Computed values

r2SCAN run on Sc3Cu2Au (space group P4/mmm) finished: plasma frequency = 5.08 eV, root-mean-square Fermi velocity = 5.34 ×10⁵ m/s, figure of merit ρ0λ = 10.7 ×10⁻¹⁶ Ω m², ωp,min = 4.48 eV, maximum plasma energy ħω_p = 5.36 eV, resistivity–mean free path product along the best axis = 9.25 ×10⁻¹⁶ Ω m²
r2SCAN run on LaRh2Ge2 (space group I4/mmm) finished: bulk resistivity at room temperature = 22.0 μΩ-cm
r2SCAN+SOC run on CdHfN2 (space group R-3m), biaxially strained by -0.8% in the (0001) plane finished: mean atomic volume = 12.5 A^3/atom
r2SCAN+rVV10 run on orthorhombic SrCaSi(100)/tetragonal ZnF2(100) finished: ideal work of separation (W_sep) = 2.16 J m-2, minimum distance across the interface d_min = 2.17 Å, interfacial dipole = -2.37 eV
HSE06 run on perovskite CaHfO3 finished: net spin moment = 0.00 μB/atom
r2SCAN with HSE06's shift run on amorphous Al74Hf13Mg13 oxide (remark: a learned potential made the glass) finished: calculated E_Tauc = 5.912 eV, index of refraction (n) for 633 nm light = 1.747
PBEsol run on ordered Cd0.4Hg0.6S0.6Se0.4 (space group Imm2) finished: frequency of the lowest Γ-point optical mode (negative values denote imaginary frequencies) = 22.02 cm-1
r2SCAN+rVV10 run on La5AuS4 (space group C2/m) finished: N(EF) = 0.71 per eV per atom
r2SCAN+U run on SrLa2Co3O9 (space group P-1) finished: ΔE_hull = 10 meV atom⁻¹, density ρ = 6.68 g cm⁻³
r2SCAN run on MnCuSb (space group F-43m), (1 1 0) surface, MnCuSb-terminated, with MnCuSb beneath finished: half the trace of the surface stress tensor (tensile positive) = 1.2 N/m
PBEsol run on ScMnPt2 (space group P4/mmm) finished: unit cell dimension a = 4.061 Å, cell length c = 3.725 Å, density ρ = 13.24 g cm⁻³, mean nearest-neighbour distance = 2.755 Å
r2SCAN run on V6NiPt (space group Pm-3) finished: magnitude of the Ni quadrupole coupling constant = 1.07 MHz, max. NQR freq. (Ni) = 0.578 MHz